Formula & Space group & System & Theory & Remark & Surface formation energy [J m-2] \\
\hline
InPd$_{2}$Y$_{2}$ & P4/mbm & (100) surface plane, 15.3 Å film & DFT-HSE06 & doubtful: it includes the strain energy of another functional's geometry & 1.4 \\
Nb$_{6}$O & P4$_{2}$/mnm & (111) surface plane & DFT-r2SCAN & - & 2.2 \\
Sn$_{2}$HfS$_{6}$ & P-31m & (0001) surface plane & DFT-r2SCAN & - & 0.0 \\
Zr$_{3}$ScO & Pm-3m & (100) surface plane & DFT-r2SCAN & - & 1.4 \\